First-principles data

Cr₄Ti₅Si₃O₂₀ [C2] was studied in r²SCAN+U, where its mass density equals 3.83 g cm⁻³ and its ΔE vs. competing phases equals 39 meV per atom. Within r2SCAN, Y₂GaGe₂ [Immm] is found to have a mass density of 6.06 g cm⁻³, a ΔE vs. competing phases of 37 meV per atom, an atomisation energy per atom of 4.57 eV/atom and a N(EF) of 0.44 per eV per atom. Within r2SCAN, Ta₁₆CuGe₄C₈Se₈ [R3m] is found to have a mass density of 11.17 g cm⁻³, a ΔE vs. competing phases of 20 meV per atom, an atomisation energy per atom of 6.86 eV/atom and a N(EF) of 0.26 per eV per atom. TbZnSn₂ [P4/nmm] was studied in r2SCAN, where its mass density equals 8.26 g cm⁻³, its ΔE vs. competing phases equals 27 meV per atom and its N(EF) equals 0.38 per eV per atom. La2Ir3PdAs4 [P-4m2] was studied in r2SCAN, where its mass density equals 11 g cm⁻³. Within r2SCAN, LaAg2AlPb [I4mm] (I4mm order with 100% unlike pairs) is found to have a mass density of 8.255 g cm⁻³, an average nearest-neighbor distance ⟨dNN⟩ of 2.782 Å, a lattice parameter a of 6.504 Å and a lattice constant c of 22.40 Å. Ca₂AuZn₂ [Immm] was studied in PBEsol, where its mass density equals 6.210 g cm⁻³, its average nearest-neighbor distance ⟨dNN⟩ equals 2.792 Å, its lattice parameter a equals 4.567 Å, its unit cell dimension b equals 5.192 Å, its lattice constant c equals 9.198 Å and its Au-site bond length averaged over the 4 nearest neighbours equals 2.643 Å. Within r2SCAN, Ba2ScCrN4 [P-1] is found to have a mass density of 5.22 g cm⁻³, a ΔE vs. competing phases of 132 meV per atom and an atomisation energy per atom of 5.04 eV/atom. BaThN2 [R-3m] was studied in r2SCAN, where its mass density equals 8.29 g cm⁻³, its ΔE vs. competing phases equals 28 meV per atom and its atomisation energy per atom equals 5.79 eV/atom. aluminum hafnium strontium silicon oxynitride glass (Hf/(Al+Hf+Sr+Si) = 0.27, Sr/(Al+Hf+Sr+Si) = 0.27, Si/(Al+Hf+Sr+Si) = 0.17, N/(N+O) = 0.19) was studied in r²SCAN+rVV10 (remark: a learned potential made the glass), where its ρ equals 5.280 g cm⁻³, its elastic modulus (E) equals 101.502 GPa, its ⟨CN_cation⟩ equals 5.266, its bond length averaged over all bonds equals 2.151 Å and its formation energy per atom equals -2.965 eV/atom. Cs₃Ga₂BTe₂S₄ [C2/c] was studied in r²SCAN+rVV10, where its mass density equals 3.97 g cm⁻³, its ΔE vs. competing phases equals 73 meV per atom and its atomisation energy per atom equals 3.68 eV/atom. Within r2SCAN, ScTiMn4 [R3m] is found to have a mass density of 5.54 g cm⁻³, an atomisation energy per atom of 3.70 eV/atom and a N(EF) of 0.76 per eV per atom. Within r²SCAN+rVV10, LaCrC [P4/nmm] (remark: elastically unstable) is found to have a mass density of 6.39 g cm⁻³. Within r2SCAN, Sr₅Ga₆O₁₄ [P2₁/c] is found to have a mass density of 4.93 g cm⁻³, a ΔE vs. competing phases of 4 meV per atom and an atomisation energy per atom of 5.19 eV/atom. Within r2SCAN, non-crystalline Fe₀.₇₂Ta₀.₀₉B₀.₁₉ (remark: a learned potential made the glass) is found to have a ρ of 8.719 g cm⁻³, a mean coordination of 12.16, a bond length averaged over all bonds of 2.512 Å and a formation energy per atom of 0.029 eV/atom. Ba₄Sr₃ [I4/mmm] was studied in r2SCAN, where its mass density equals 3.07 g cm⁻³. CuAu-ordered In₀.₅Ga₀.₅Sb was studied in r2SCAN, where its mass density equals 5.56 g cm⁻³, its ΔE vs. competing phases equals 18 meV per atom, its atomisation energy per atom equals 2.81 eV/atom and its N(EF) equals 0.00 per eV per atom. Ti₂Si [P6₃/mmc] was studied in r2SCAN, where its mass density equals 4.58 g cm⁻³, its atomisation energy per atom equals 5.34 eV/atom and its N(EF) equals 0.112 per eV per atom. Ag7Hg4AlSn3TcTe8Se8 [P1] was studied in r²SCAN+rVV10, where its mass density equals 6.69 g cm⁻³ and its atomisation energy per atom equals 2.91 eV/atom. Within r²SCAN+rVV10, La₃ZnN [R3̄c] is found to have a mass density of 6.46 g cm⁻³. Hg24Cd7CoSe32 [Cm] was studied in r²SCAN+rVV10, where its mass density equals 7.43 g cm⁻³, its ΔE vs. competing phases equals 28 meV per atom and its atomisation energy per atom equals 2.18 eV/atom. Within r2SCAN, YbMn6Ge6 [Amm2] is found to have a mass density of 7.70 g cm⁻³. Within r2SCAN, AgAlSnS₄ [I4̄] is found to have a mass density of 3.746 g cm⁻³, an average nearest-neighbor distance ⟨dNN⟩ of 2.325 Å, a lattice parameter a of 5.787 Å, a lattice constant c of 10.11 Å and an average nearest-neighbor distance around S (CN = 3) of 2.412 Å. Within r²SCAN+rVV10, amorphous Si86B14 oxide (remark: a learned potential made the glass) is found to have a ρ of 2.174 g cm⁻³, an elastic modulus (E) of 59.010 GPa, a ⟨CN_cation⟩ of 3.862, a bond length averaged over all bonds of 1.594 Å and a formation energy per atom of -2.917 eV/atom.